Calculated properties

With PBEsol+DMFT, we obtain for VZrHfN3 (#187) a coefficient of the T-linear term in the electronic heat capacity of 11.634 mJ/(mol K²).

Calculations on Ga3PdNi2Mg3 (#174) with PBEsol+DMFT yield a coefficient of the T-linear term in the electronic heat capacity of 9.657 mJ/(mol K²).

With PBEsol+DMFT, we obtain for BiInAu3Ni (#156) a coefficient of the T-linear term in the electronic heat capacity of 6.378 mJ/(mol K²).

With PBEsol+DMFT, we obtain for Hf4Nb4Mo (I4/mmm) a coefficient of the T-linear term in the electronic heat capacity of 37.377 mJ/(mol K²).